Q: What does Stillinger-Weber (force field) give for Hg₅Zn₃SSe₇ [#160]?
A: The cell volume V (hexagonal axes) is 1229 Å³ and the number of formula units Z is 3.

Q: What does DFT (r2SCAN) give for FeRh3Al2 [P4/mmm]?
A: The cell volume V (Z = 1) is 79.61 Å³ and the volume per atom is 13.27 Å³.

Task: estimate the DFT (PBEsol) result for Cs₂CaI₂Cl₂ [#139].
Answer: volume of the conventional unit cell (14 atoms) 628.1 Å³

Task: estimate the MACE-MPA-0 (machine-learned potential) result for Ta₃SnO₆ [#193].
Answer: unit cell volume (20 atoms) 289.2 Å³

Task: estimate the DFT (r2SCAN) result for LaPt2Zn2 [P4/mmm].
Answer: unit cell volume 97.90 Å³ and number of atoms in the cell 5

Task: estimate the OFR2 result for HfRhPt [P63/mmc].
Answer: volume of the conventional unit cell 95.94 Å³ and number of formula units Z 2

Q: What does hybrid DFT (HSE06) give for KMnF₄ [#14]?
A: The unit-cell volume is 353.0 Å³ and the number of atoms in the cell is 24.

Task: estimate the WC result for bcc Mo.
Answer: unit cell volume (2 atoms) 30.91 Å³

Q: What does DFT (r2SCAN) give for ThPt [#63]?
A: The cell volume V is 197.3 Å³ and the number of formula units Z is 4.

Q: What does hybrid DFT (HSE06) give for Y₃Al₃V₂O₁₂ [#230]?
A: The unit cell volume (160 atoms) is 1803 Å³.

Task: estimate the DFT (r2SCAN) result for Ba₈MnNb₇O₂₈ [#8].
Answer: unit-cell volume 1771 Å³ and number of atoms in the cell 88

Task: estimate the DFT (r2SCAN) result for Zr₃C₂Sb [#194].
Answer: unit cell volume (12 atoms) 196.0 Å³